formula & space group & method & remark & result \\
\hline
orthorhombic Ba4Tb2Cd3S10 & Cmc21, No. 36 & r2SCAN+rVV10 & - & mean electron mass 0.52 electron masses \\
orthorhombic Ca3Ge2Si2 & Immm, No. 71 & r²SCAN & - & mean interband ε2 from 800 to 2500 nm 17 \\
triclinic ZnGa2Te3Se & P1, No. 1 & r²SCAN & signs depend on the cell's orientation & second-harmonic coefficient (d14) -81.7 pm/V; second-harmonic coefficient (d32) -18.3 pm/V; second-harmonic coefficient (d13) -11.6 pm/V; second-harmonic coefficient (d16) 9.78 pm/V; second-harmonic coefficient (d22) -8.46 pm/V; second-harmonic coefficient (d11) -5.99 pm/V \\
monoclinic KCrP2Se5S2 & C2, No. 5 & r2SCAN+rVV10 & - & energy above hull 8 meV/atom; cohesive energy 3.42 eV/atom; density 3.52 g/cm³ \\